cubic Pt₂AgSn (Fm-3m) was studied in DFT-r2SCAN, where its N(EF) with SOC equals 0.39 per eV per atom.
Within DFT-r2SCAN, tetragonal Mg₅In₂Sn (I4/mmm) is found to have a N(EF) with SOC of 0.38 per eV per atom.
SrLaAuZn (F-43m) was studied in DFT-r2SCAN, where its N(EF) with SOC equals 0.61 per eV per atom.
tetragonal Ca₂YPt₂ (P4/mbm) was studied in DFT-r2SCAN, where its N(EF) with SOC equals 0.64 per eV per atom and its atomisation energy per atom including spin-orbit effects equals 4.61 eV atom⁻¹.
Within DFT-r2SCAN, hexagonal Ni₂SnTe (P-6m2) is found to have a N(EF) with SOC of 0.43 per eV per atom.
tetragonal Ca₃LaTe₄ (I4/mmm) was studied in r2SCAN+rVV10, where its N(EF) with SOC equals 0.29 per eV per atom.
hexagonal NiAuS₂ (P6₃/mmc) was studied in DFT-r2SCAN, where its N(EF) with SOC equals 0.39 per eV per atom.
monoclinic La₄Pt₃Cu (Pm) was studied in DFT-r2SCAN, where its N(EF) with SOC equals 0.78 per eV per atom and its atomisation energy per atom including spin-orbit effects equals 5.32 eV atom⁻¹.